Simulation summary

r²SCAN run on AuZn2Sn (Cm) finished: density of states at the Fermi energy including spin-orbit interaction = 0.32 per eV per atom
r²SCAN run on Ca2CuTaO6 (P21/m) finished: density of states at the Fermi energy including spin-orbit interaction = 0.05 per eV per atom, E_coh (SOC) = 5.86 eV per atom
r²SCAN run on Ni3IrGe4 (Pm) finished: density of states at the Fermi energy including spin-orbit interaction = 0.28 per eV per atom
r²SCAN run on AgAuBi (F-43m) finished: density of states at the Fermi energy including spin-orbit interaction = 0.36 per eV per atom
r²SCAN run on Ta6Rh5Ir (Immm) finished: density of states at the Fermi energy including spin-orbit interaction = 0.69 per eV per atom, E_coh (SOC) = 7.01 eV per atom
r²SCAN run on Ta5Mo4Ni (P4/mmm) finished: density of states at the Fermi energy including spin-orbit interaction = 0.68 per eV per atom
r²SCAN run on MgNiPdSn (F-43m) finished: density of states at the Fermi energy including spin-orbit interaction = 0.42 per eV per atom
r²SCAN run on PuMg3Rh4 (P4/mmm) finished: density of states at the Fermi energy including spin-orbit interaction = 0.45 per eV per atom